Simulation summary

Task: estimate the DFT-PBEsol result for Ca<sub>6</sub>Si<sub>2</sub>O (Fm-3m, #225).
Answer: min. optical phonon freq. at Γ (imag. as negative) -69.18 cm^-1

Q: What does r²SCAN+rVV10 give for C<sub>30</sub>H<sub>26</sub>N<sub>4</sub>S<sub>4</sub> (P-1, #2)?
A: The effective mass of holes in the [10−1] direction is 2.5 mₑ and the hole effective mass m<sub>h</sub>* at 25° from [100] is 8.4 mₑ.